First-principles data

Tl2NiGeO5 (space group P1) | r2SCAN+U (remark: the magnetic order is undecided) | net moment per formula unit 0.56 μB
cubic LiMgPdRh (space group F-43m) | DFT (PBE) | net moment per formula unit 0.00 μB
orthorhombic Sn₂Th (space group Cmcm) | r2SCAN+rVV10 | net moment per formula unit 0.00 μB
tetragonal Li₂O₇Ru₂Sr (space group I4/mmm) | r2SCAN meta-GGA | net moment per formula unit 0.00 μB